DFT results

Mo2 Nb4 Ti3 in P-3m1, trigonal
functional: PET-OMAD-S (machine-learned potential)
lowest Γ-point phonon frequency excluding acoustic modes (imaginary reported as negative): 89.00 cm^-1

Hf3 O8 Pb1 in Immm, orthorhombic, -1% biaxial strain in the (001) plane
functional: DFT (PBEsol)
lowest Γ-point phonon frequency excluding acoustic modes (imaginary reported as negative): 42.81 cm^-1
⟨ε_∞⟩: 5.250
direction-averaged n(0): 2.291

Al1 In1 Mg3 S6 in R3m, rhombohedral
functional: r2SCAN+D3(BJ)
lowest Γ-point phonon frequency excluding acoustic modes (imaginary reported as negative): 33.78 cm^-1

Hg1 S1 Se4 Zn4 in R3m, rhombohedral, -0.5% biaxial strain in the (10-10) plane
functional: Stillinger-Weber (force field)
lowest Γ-point phonon frequency excluding acoustic modes (imaginary reported as negative): 35.76 cm^-1